Computed values

Formula & Symmetry & Method & Result & observed \\
\hline
NaAg₂Np₃S₈ & R3m & r2SCAN+rVV10 & energy above hull 92 meV/atom; cohesive energy 4.64 eV/atom; states at Fermi level 0.21 per eV per atom; unenhanced Sommerfeld coefficient 6.9 mJ/(mol K²); density 5.80 g/cm³; formation energy with spin-orbit coupling -1.291 eV/atom & - \\
roaldite (Fe₄N) & - & r2SCAN & energy above hull 20 meV/atom; cohesive energy 4.75 eV/atom; states at Fermi level 0.48 per eV per atom; unenhanced Sommerfeld coefficient 5.70 mJ/(mol K²); density 7.24 g/cm³ & density 7.21 g/cm³ (roaldite, γ') \\
Pd₂Au₃Sn₈ & P2/m & r2SCAN & energy above hull 31 meV/atom; cohesive energy 3.62 eV/atom; states at Fermi level 0.37 per eV per atom; unenhanced Sommerfeld coefficient 11.4 mJ/(mol K²); density 9.44 g/cm³; formation energy with spin-orbit coupling -0.201 eV/atom & - \\
YIrGa₃ & P2₁/m & r2SCAN & energy above hull 116 meV/atom; cohesive energy 4.62 eV/atom; states at Fermi level 0.40 per eV per atom; unenhanced Sommerfeld coefficient 4.65 mJ/(mol K²); density 8.88 g/cm³; formation energy with spin-orbit coupling -0.659 eV/atom & - \\
Ir2Si & Fm-3m & r2SCAN & energy above hull 31 meV/atom; cohesive energy 6.84 eV/atom; states at Fermi level 0.78 per eV per atom; unenhanced Sommerfeld coefficient 5.55 mJ/(mol K²); density 15.52 g/cm³; formation energy with spin-orbit coupling -0.514 eV/atom & Ir2Si (Pnma): density 17.066 g/cm³ (X-ray) \\
Pt₉Ga₂Sn & P4/mmm & r2SCAN & energy above hull 8 meV/atom; cohesive energy 5.45 eV/atom; states at Fermi level 0.51 per eV per atom; unenhanced Sommerfeld coefficient 14.4 mJ/(mol K²); density 18.12 g/cm³; formation energy with spin-orbit coupling -0.411 eV/atom & - \\
La₂CuAl₂ & C2/m & r2SCAN & energy above hull 49 meV/atom; cohesive energy 4.16 eV/atom; states at Fermi level 0.72 per eV per atom; unenhanced Sommerfeld coefficient 8.50 mJ/(mol K²); density 5.51 g/cm³ & - \\
La₃Au₂Al₄ & C2/m & r2SCAN & energy above hull 62 meV/atom; cohesive energy 4.33 eV/atom; states at Fermi level 0.74 per eV per atom; unenhanced Sommerfeld coefficient 15.66 mJ/(mol K²); density 6.94 g/cm³; formation energy with spin-orbit coupling -0.688 eV/atom & - \\